DFT results

Within HSE06 hybrid DFT, Be2Zn5Hg3Te10 in Pm (remark: doubtful: it includes the strain energy of another functional's geometry) is found to have an E_mix (ref. BeZn4Te5 and BeHg4Te5, both R3m) of 3.786 meV per atom.